compound & symmetry & theory & result \\
\hline
orthorhombic Ag$_2$GeO$_3$ & P2$_1$2$_1$2$_1$, No. 19 & r2SCAN & unit cell volume 343.7 Å³; number of formula units Z 4 \\
tetragonal Cu$_5$AuPt$_2$ & I4/mmm, No. 139 & PBEsol & unit cell volume 209.5 Å³; number of atoms in the cell 16 \\
LiGaGe2As4 & I-42m & r2SCAN & unit cell volume (16 atoms) 361.6 Å³ \\
triclinic AlCo$_4$Si$_2$P & P1, No. 1 & PBE & unit cell volume (8 atoms) 88.72 Å³ \\
trigonal TiHfCN & P3m1, No. 156 & PET-OMAD-S (machine-learned potential) & unit cell volume (Z = 1) 43.08 Å³ \\
orthorhombic Bi$_2$YF$_{11}$ & Ibam, No. 72 & r2SCAN & unit cell volume (56 atoms) 893.8 Å³; volume per atom 15.96 Å³ \\
triclinic InCu$_5$Te$_4$ & P1, No. 1 & r²SCAN+rVV10 & unit cell volume (70 atoms) 1625 Å³ \\
Au2CuSnTe4 & I-42m & OFR2 & unit cell volume (Z = 2) 473.6 Å³ \\